DFT results

Within r2SCAN+rVV10, CeP2S7Tl2 (No. 14) is found to have a local spin moment on Ce of 0.99 Bohr magnetons.